Simulation summary

Compound, Symmetry, System, Functional, Remark, Result
amorphous Ga51Ge29W20 oxide, -, -, r2SCAN+rVV10, a learned potential made the glass; the cells have voids; this method failed its lab check; its conductivities tend to be low, Allen–Feldman κ at 600 K 0.645 W/m·K
Im-3m W (110) deposited on Pnma MoO3 (100), -, -, r2SCAN+rVV10, this method failed a lab check: work of separation, work of interfacial separation 2.55 J/m^2
SrZn2(AsO4)2, "P21/c, #14", "V_O defect, at (0.06, 0.63, 0.62), Wyckoff 4e, for the growth condition that minimizes the defect's E_f", r2SCAN with HSE06 band edges, further charges may be stable, formation energy ΔEf with the Fermi level at the center of the bandgap 0.96 eV
ScAuGa, "P63/mmc, #194", -, PET-OMat-S (machine-learned potential), without LO-TO splitting, maximum zone-center phonon frequency (no LO-TO splitting) 256 cm^-1